According to r²SCAN+rVV10, orthorhombic PbSc$_2$Se$_4$ (space group Pnma) has an E$_{form}$ of -1.59 eV per atom. At the DFT-HSE06 level, trigonal InB$_3$N$_3$Sb (space group P3m1) (remark: doubtful: it includes the strain energy of another functional's geometry) shows an E$_{form}$ of -0.37 eV per atom. At the PET-OMat-S (machine-learned potential) level, tetragonal CaZr$_2$Co$_2$ (space group I4/mmm) shows an E$_{form}$ of -0.10 eV per atom. According to DFT-r2SCAN, Mg2In3Bi (space group P-1) has an E$_{form}$ of -0.10 eV per atom. At the DFT-r2SCAN level, Ba3Y2OsO9 (space group P-3m1) shows an E$_{form}$ of -2.90 eV per atom. According to DFT-r2SCAN, tetragonal Fe$_4$CuAl$_5$ (space group P4/mmm) has an E$_{form}$ of -0.21 eV per atom. According to DFT-r2SCAN, tetragonal Pd$_4$Au$_3$Sb (space group I4/mmm) has an E$_{form}$ of -0.22 eV per atom. At the r²SCAN+rVV10 level, NaTl2PaSe4 (space group P2/m) shows an E$_{form}$ of -1.14 eV per atom. According to DFT-r2SCAN, monoclinic Ga$_4$Al$_2$NSb$_5$ (space group Pm) has an E$_{form}$ of -0.08 eV per atom. At the SOGGA level, a 2D form of WSnSeS$_3$ shows an E$_{form}$ of -0.32 eV per atom. At the rev-vdW-DF2 level, In4SnSe4 (space group Pa-3) (remark: doubtful: it includes the strain energy of another functional's geometry) shows an E$_{form}$ of -0.43 eV per atom. According to DFT-r2SCAN, Sc2ZnGa9 (space group P4/mmm) has an E$_{form}$ of -0.26 eV per atom. According to rev-vdW-DF2, tetragonal ScNb$_2$Ru$_3$ (space group P4/mmm) has an E$_{form}$ of -0.42 eV per atom. At the DFT-r2SCAN level, hexagonal LaMgAl (space group P$\bar{6}$2m) shows an E$_{form}$ of -0.34 eV per atom. According to DFT-r2SCAN, cubic Cd$_4$B$_6$O$_{13}$ (space group I$\bar{4}$3m) has an E$_{form}$ of -2.15 eV per atom. At the DFT-r2SCAN level, hexagonal LiMn$_6$P$_4$ (space group P$\bar{6}$m2) shows an E$_{form}$ of -0.57 eV per atom.